## 6H-cadmium iodide (P3m1)
r2SCAN and r2SCAN+rVV10 results
remark: signs depend on the cell's orientation
electrons' part of the Pockels coefficient (r51): 0.26 pm/V
electrons' part of the Pockels coefficient (r33): 0.20 pm/V
electrons' part of the Pockels coefficient (r13): 0.22 pm/V
electrons' part of the Pockels coefficient (r22): 0.00 pm/V

## CaSc₂TiO₆ (R3)
DFT (r2SCAN) results
remark: signs depend on the cell's orientation
electrons' part of the Pockels coefficient (r11): -0.62 pm/V
electrons' part of the Pockels coefficient (r33): 0.02 pm/V
electrons' part of the Pockels coefficient (r51): -0.22 pm/V
electrons' part of the Pockels coefficient (r13): -0.21 pm/V
electrons' part of the Pockels coefficient (r22): 0.21 pm/V
electrons' part of the Pockels coefficient (r41): 0.00 pm/V

## BiGaO₃ (Pmc2₁)
DFT (r2SCAN) results
remark: signs depend on the cell's orientation
electrons' part of the Pockels coefficient (r51): 0.03 pm/V
electrons' part of the Pockels coefficient (r33): 1.17 pm/V
electrons' part of the Pockels coefficient (r42): 0.63 pm/V
electrons' part of the Pockels coefficient (r23): 0.62 pm/V
electrons' part of the Pockels coefficient (r13): 0.03 pm/V

## ordered Sr₀.₅Ca₀.₅CO₃ (Pmc2₁)
DFT (r2SCAN) results
remark: signs depend on the cell's orientation
electrons' part of the Pockels coefficient (r23): -0.48 pm/V
electrons' part of the Pockels coefficient (r42): -0.56 pm/V
electrons' part of the Pockels coefficient (r13): 0.47 pm/V
electrons' part of the Pockels coefficient (r51): 0.56 pm/V
electrons' part of the Pockels coefficient (r33): -0.16 pm/V

## chalcopyrite NaPN2 (I-42d)
DFT (r2SCAN) results
remark: signs depend on the cell's orientation
electrons' part of the Pockels coefficient (r41): -1.09 pm/V
electrons' part of the Pockels coefficient (r63): -1.07 pm/V

## MgSnN2 (Pna21)
DFT (r2SCAN) results
remark: signs depend on the cell's orientation
electrons' part of the Pockels coefficient (r33): 0.22 pm/V
electrons' part of the Pockels coefficient (r23): 0.10 pm/V
electrons' part of the Pockels coefficient (r42): 0.09 pm/V
electrons' part of the Pockels coefficient (r13): 0.37 pm/V
electrons' part of the Pockels coefficient (r51): 0.36 pm/V

## ordered InSe₀.₅S₀.₅ (P3m1)
r2SCAN and r2SCAN+rVV10 results
remark: signs depend on the cell's orientation
electrons' part of the Pockels coefficient (r33): -12.9 pm/V
electrons' part of the Pockels coefficient (r51): 1.99 pm/V
electrons' part of the Pockels coefficient (r22): 2.62 pm/V
electrons' part of the Pockels coefficient (r13): 1.62 pm/V

## MgCdSe2 (Cm)
r2SCAN and r2SCAN+rVV10 results
remark: signs depend on the cell's orientation
electrons' part of the Pockels coefficient (r11): 2.07 pm/V
electrons' part of the Pockels coefficient (r42): -1.67 pm/V
electrons' part of the Pockels coefficient (r23): -1.65 pm/V
electrons' part of the Pockels coefficient (r31): -1.14 pm/V
electrons' part of the Pockels coefficient (r53): -1.14 pm/V
electrons' part of the Pockels coefficient (r62): -0.91 pm/V